{"formula": "monoclinic VFe2S4", "sg": "Cm, No. 8", "xc": "PBEsol+DMFT", "remark": "doubtful: the result may owe much to the strain of another method's geometry", "γ [mJ/(mol K²)]": 19.789}
{"formula": "MgSc2Ru", "sg": "P4/mmm", "xc": "PBEsol+DMFT", "γ [mJ/(mol K²)]": 4.724}
{"formula": "hexagonal Y3RuSn3Ge2", "sg": "P-62m, No. 189", "case": "+0.75% uniaxial strain along [1-100]", "xc": "PBEsol+DMFT", "γ [mJ/(mol K²)]": 11.214}
{"formula": "tetragonal Co2Ni9As", "sg": "P4/mmm, No. 123", "xc": "PBEsol+DMFT", "γ [mJ/(mol K²)]": 247.9}
{"formula": "trigonal Ti3VC2Sb2", "sg": "P3m1, No. 156", "xc": "PBEsol+DMFT", "γ [mJ/(mol K²)]": 9.856}
{"formula": "tetragonal TaRhRu2", "sg": "I-4m2, No. 119", "xc": "PBEsol+DMFT", "γ [mJ/(mol K²)]": 10.040}
{"formula": "tetragonal Fe2AgIn3", "sg": "P4/mmm, No. 123", "xc": "PBEsol+DMFT", "γ [mJ/(mol K²)]": 51.912}
{"formula": "cubic nickel germanide (NiGe)", "sg": "P2_13, No. 198", "xc": "PBEsol+DMFT", "γ [mJ/(mol K²)]": 1.108}
{"formula": "monoclinic Ru5Ge", "sg": "P2/m, No. 10", "case": "+2% uniaxial strain along [010], other dimensions held", "xc": "PBEsol+DMFT", "γ [mJ/(mol K²)]": 18.426}
{"formula": "orthorhombic BaFe2PAs", "sg": "Fmm2, No. 42", "xc": "PBEsol+DMFT", "γ [mJ/(mol K²)]": 9.640}
{"formula": "HfTi3CN3", "sg": "Pm-3m", "case": "on the lattice of HfZr3CN3", "xc": "PBEsol+DMFT", "γ [mJ/(mol K²)]": 10.264}
{"formula": "hexagonal Hf6VAs2", "sg": "P-62m, No. 189", "case": "(10-10) slab, 12.7 Å film", "xc": "PBEsol+DMFT", "γ [mJ/(mol K²)]": 23.877}
{"formula": "orthorhombic NbWMoCo5", "sg": "Amm2, No. 38", "xc": "PBEsol+DMFT", "γ [mJ/(mol K²)]": 34.792}
{"formula": "trigonal Hf3NbBi2P2", "sg": "P3m1, No. 156", "xc": "PBEsol+DMFT", "γ [mJ/(mol K²)]": 8.128}
{"formula": "RhAgCu5Al", "sg": "Pmm2", "case": "+3.38% shear strain between [010] and [001]", "xc": "PBEsol+DMFT", "γ [mJ/(mol K²)]": 7.776}
{"formula": "Ca2NiO3F", "sg": "P4/nmm", "case": "on the lattice of Sr2NiO3F", "xc": "PBEsol+DMFT", "γ [mJ/(mol K²)]": 54.173}